Q: What does r2SCAN+rVV10 give for Ba2GaAlTe5 (space group Cmc21)?
A: The unit cell volume is 1220 Å³, the number of formula units Z is 4 and the volume per atom is 33.89 Å³.

Task: estimate the HSE06 result for Cu2In2SiS6 (space group Cc).
Answer: unit cell volume (Z = 4) 933.2 Å³

Q: What does HSE06 give for BaCaAg4S4 (space group C2/m)?
A: The unit cell volume is 453.4 Å³ and the number of formula units Z is 2.

Q: What does EAM (force field) give for fcc ruthenium metal?
A: The conventional cell volume (4 atoms) is 57.25 Å³.

Q: What does MACE-MPA-0 (machine-learned potential) give for HfTiSe4 (space group Cmmm)?
A: The unit cell volume is 300.0 Å³ and the number of formula units Z is 2.

Task: estimate the r2SCAN+rVV10 result for Al5As3Se3 (space group Pmm2).
Answer: volume of the conventional unit cell 261.6 Å³ and number of atoms in the cell 11

Q: What does HSE06 give for Lu2Pt2Ga (space group C2/m)?
A: The cell volume V (Z = 2) is 199.3 Å³.

Q: What does HSE06 give for Zr2FeZn (space group P4/mmm)?
A: The cell volume V is 72.85 Å³, the number of atoms in the cell is 4 and the volume per atom is 18.21 Å³.

Task: estimate the PET-OMAD-S (machine-learned potential) result for ε-Ti2N (space group P42/mnm).
Answer: unit cell volume (6 atoms) 72.11 Å³ and volume per atom 12.02 Å³

Q: What does r2SCAN+rVV10 give for C9H6O8Pb2 (space group P-1)?
A: The volume of the conventional unit cell (Z = 2) is 531.0 Å³.

Q: What does r2SCAN+rVV10 give for C4H12BKO12Sr (space group P1)?
A: The unit cell volume is 281.5 Å³ and the number of formula units Z is 1.

Q: What does PBEsol give for HfIrAuIn (space group F-43m)?
A: The volume of the unit cell (16 atoms) is 284.4 Å³.

Q: What does r2SCAN give for Sc8GeAs3Te4 (space group R-3m)?
A: The unit cell volume (hexagonal axes, 48 atoms) is 1105 Å³ and the volume per atom is 23.02 Å³.

Task: estimate the r2SCAN result for anti-K2NiF4-type Ca4P2O.
Answer: unit cell volume (14 atoms) 302.7 Å³

Task: estimate the PBEsol result for CsPbBiI6 (space group P312).
Answer: volume of the conventional unit cell (9 atoms) 467.7 Å³

Task: estimate the HSE06 result for CdMoF6 (space group R-3) (remark: doubtful: it relaxed to a cell whose proportions differ from the given one's by over 8%).
Answer: cell volume V (hexagonal axes, 24 atoms) 400.9 Å³ and volume per atom 16.71 Å³